Formula  Symmetry  Theory  Remark  Magnetic moment [μB per formula unit]
NiPdO2  I4122  r²SCAN+U  -  0.00
Fe3Pt  P-4m2  PBEsol  -  0.00
Ni6Si2B  P-62m  r2SCAN  -  0.00
Mo7O(P2O7)6  P1  r²SCAN+U  the magnetic order is undecided  0.00
Cu8Be15InGa8Te32  P-4  HSEsol  -  0.00
Sc2TiNi3Si3  Amm2  PBE  -  0.00
Na2PbCl4  P4/mmm  r²SCAN+rVV10  -  0.00